{"compound": "CdGa2As2", "space_group": "Cmmm", "method": "r²SCAN+D3(BJ)", "unit-cell volume (Z = 2) [Å³]": 201.6, "volume per atom [Å³]": 20.16}
{"compound": "HfSTe", "space_group": "P3m1", "method": "r²SCAN+D3(BJ)", "cell volume V [Å³]": 397.9, "number of formula units Z": 5}
{"compound": "CsRbLa2O4", "space_group": "P-6m2", "method": "PBEsol", "cell volume V [Å³]": 159.0, "number of atoms in the cell": 8}
{"compound": "HgZnTe2", "space_group": "R3m", "method": "Stillinger-Weber (force field)", "unit-cell volume (hexagonal axes) [Å³]": 741.3, "number of formula units Z": 6}
{"compound": "BaSr2CaS4", "space_group": "Cmmm", "method": "vdW-DF-C09", "volume of the unit cell [Å³]": 431.0, "number of atoms in the cell": 16}
{"compound": "spinel Hf3N4", "method": "optB88-vdW", "cell volume (56 atoms) [Å³]": 742.8}
{"compound": "double perovskite La2MgTiO6", "method": "r²SCAN", "unit-cell volume [Å³]": 244.2, "number of formula units Z": 2}
{"compound": "CaCoO2", "space_group": "Cmmm", "method": "PET-OMat-S (machine-learned potential)", "unit cell volume [Å³]": 197.8, "number of atoms in the cell": 16, "volume per atom [Å³]": 12.36}
{"compound": "SrScPd2Al", "space_group": "I-4m2", "method": "PBEsol", "unit cell volume [Å³]": 211.7, "number of atoms in the cell": 10}
{"compound": "R8 Si", "space_group": "R-3", "method": "LDA", "conventional cell volume (hexagonal axes, 24 atoms) [Å³]": 418.3}
{"compound": "TiOHCl", "space_group": "Pmm2", "method": "PBE", "volume of the unit cell [Å³]": 51.99, "number of formula units Z": 1}
{"compound": "Zr3NiO", "space_group": "Cmcm", "method": "PET-MAD-S 1.6 (machine-learned potential)", "unit cell volume (Z = 4) [Å³]": 322.5, "volume per atom [Å³]": 16.13}
{"compound": "BaZrN2", "space_group": "P4/nmm", "method": "PBEsol", "cell volume V [Å³]": 142.3, "number of formula units Z": 2, "volume per atom [Å³]": 17.79}
{"compound": "MgNbZn2", "space_group": "Fm-3m", "method": "r²SCAN", "unit cell volume (Z = 4) [Å³]": 258.8}
{"compound": "Ta2NbPO10", "space_group": "Pm", "method": "PET-OMat-S (machine-learned potential)", "cell volume V [Å³]": 188.2, "number of atoms in the cell": 14, "volume per atom [Å³]": 13.45}
{"compound": "Pt5Zn", "space_group": "C2/m", "method": "PBEsol", "cell volume V (Z = 2) [Å³]": 176.8, "volume per atom [Å³]": 14.73}
{"compound": "In4HgSeS2", "space_group": "P2/m", "method": "r²SCAN", "unit cell volume [Å³]": 194.9, "number of formula units Z": 1}
{"compound": "Ir3RhAl12", "space_group": "Imm2", "method": "PBEsol", "unit cell volume [Å³]": 487.3, "number of atoms in the cell": 32}
{"compound": "Bi4SSeTe4", "space_group": "Cm", "method": "r²SCAN+D3(BJ)", "unit cell volume [Å³]": 645.1, "number of formula units Z": 2}
{"compound": "Mg3TaPd4", "space_group": "P4/mmm", "method": "r²SCAN", "conventional cell volume [Å³]": 125.8, "number of atoms in the cell": 8}
{"compound": "rock-salt AlSb", "method": "OFR2", "conventional cell volume (Z = 4) [Å³]": 185.0}
{"compound": "FeB-type HfSi", "method": "PET-MAD (a learned potential that was trained on r²SCAN), at its own relaxed structure and not DFT's", "cell volume (8 atoms) [Å³]": 135.5}
{"compound": "SrB12Si", "space_group": "P4/mmm", "method": "PBEsol", "cell volume V [Å³]": 142.5, "number of atoms in the cell": 14}
{"compound": "ZrTiS4", "space_group": "P-4m2", "method": "MACE-MPA-0 (machine-learned potential)", "unit cell volume [Å³]": 115.3, "number of formula units Z": 1, "volume per atom [Å³]": 19.22}